r2SCAN+rVV10 predicts that NaLaSe2 (space group #166) (at 300 K) has an a-axis lattice thermal conductivity of a single 100 nm grain of 3.5 W/mK, a κ_L along b in a single 100 nm grain of 3.5 W/mK and a κ_L along c in a single 100 nm grain of 1.2 W/mK.
r²SCAN gives BaInIO6 (space group #149) (at 300 K) an a-axis lattice thermal conductivity of a single 100 nm grain of 3.5 W/mK, a κ_L along b in a single 100 nm grain of 3.5 W/mK and a κ_L along c in a single 100 nm grain of 2.2 W/mK.